First-principles data

* Ca3Ga3Zn8 (space group Immm, #71): DFT-r2SCAN cell volume (Z = 2) 516.0 Å³